First-principles data

- Si0.22Zr0.18Zn0.06Te0.54O1.94 glass: r²SCAN+rVV10 (remark: a learned potential made the glass) mass per unit volume 4.721 g/cc, modulus of elasticity in tension 50.874 GPa, avg. CN of cations 4.350, mean bond length 1.926 angstrom, energy of formation ΔE_f -1.983 eV per atom
- ZnRhLa (space group Pnma): r²SCAN CIELAB lightness 79, redness (a*) -2, b* coordinate in CIELAB colour space -1, C* (CIELAB color) 3
- SnNiNb2 (space group P4/mmm): r²SCAN Re(ε) at 633 nm -2.0, absorptive part ε_2 of the complex permittivity for 633 nm light 17
- K2Ti2F4BrCl3 (space group I4mm): GGA-PBEsol V/N 21.1 Å³/atom
- SbSeCl (space group C2/m), +1% biaxial strain in the (100) plane: HSE06+D3 theoretical direct band gap 2.008 eV
- Al2Ni4TiSc (space group P-6m2): HSE (remark: without LO-TO splitting) highest Γ-point phonon frequency 367 1/cm
- ZnAuPdSr (space group R3m): r²SCAN V/N 22.6 Å³/atom
- orthorhombic dicalcium stannide: HSE06 + spin-orbit coupling intrinsic thermopower at 300 K -69 uV/K, intrinsic thermopower at 600 K -53 uV/K, intrinsic thermopower at 900 K -54 uV/K
- CaSc2O4 (calcium scandium oxide) (space group Fd-3m), H interstitial: HSE (1+/1-) defect level above the top of the valence band 4.10 eV, (1+/1-) defect level below the bottom of the conduction band 1.48 eV
- Rh2CuAg3O6 (space group C2/m): r²SCAN Pugh's ductility index (B/G) 4.12, speed of sound (longitudinal) 5.19 km/s, shear sound velocity 2.22 km/s, v_m 2.51 km/s, Debye temperature θ_D 323 K, theoretical minimum κ_L 1.0 W/(m K)
- CuPO4 (space group C2/c): HSE theoretical electronic band gap 2.24 eV
- GaRh2Th (space group P63/mmc): r²SCAN Th 6d orbital occupancy per atom 2.6, occupied Th 6d band center relative to the Fermi level -2.74 eV, Th 5f orbital occupancy per atom 0.6, occupied Th 5f band center relative to the Fermi level -2.11 eV, Rh 4d orbital occupancy per atom 8.3, occupied Rh 4d band center relative to the Fermi level -2.54 eV
- CdCu2SiTeSe3 (space group Cm): r²SCAN crystal density 5.53 g/cc, decomposition energy (negative if stable) 21 meV atom⁻¹, cohesive energy 3.32 eV per atom
- Nb8Ir (space group Fmmm): HSE density of states N(E) averaged over approximately E_F ± 0.4 eV 0.732 states/eV per atom
- R-3m KTbS2(0001) on R-3m BaGeF6(11-20): r²SCAN+rVV10 interfacial work of separation 0.236 J m⁻², shortest interatomic distance across the interface 2.69 angstrom, interface dipole Δ -0.356 eV
- C4H4F3LiO6S (space group P21/c): HSE theoretical lowest direct bandgap 8.05 eV, theoretical energy gap including spin-orbit interaction 8.05 eV
- GdNdLi2F8 (space group I-4): r²SCAN (remark: 4f levels left out) energy above the ground-state hull 16 meV atom⁻¹, crystal density 5.09 g/cc, net magnetic moment excluding Nd 4f moments 7 μB per formula unit
- DyPS4 (space group I41/acd), S self-interstitial, at the allowed chemical potentials that minimize its formation energy: r²SCAN with HSE06 band edges (remark: further charges may be stable) E_form (E_F at midgap) 1.34 eV
- Y6Rh5Au (space group Cmmm): r²SCAN interband contribution to ε_2 at 3 eV 9.6, interband contribution to ε_2 at 5 eV 8.0
- InMnCdBr5 (space group C2/c): r²SCAN+U+rVV10 energy above the ground-state hull 72 meV atom⁻¹, crystal density 4.46 g/cc
- KNaTiF6 (space group P312), +1% biaxial strain in the (10-10) plane: GW (G₀W₀@r²SCAN) theoretical electronic band gap 9.91 eV
- ZrHfMg (space group I4mm): r²SCAN CIELAB lightness 80, redness (a*) 1, b* coordinate in CIELAB colour space 2, C* (CIELAB color) 2
- NaSbO3 (sodium metaantimonate) (space group I41): r²SCAN high-frequency dielectric constant ε_∞ (r2SCAN) 2.74
- AlGeTe3 (space group P-31m): r²SCAN+rVV10 (remark: doubtful) average electron effective mass 0.40 m_e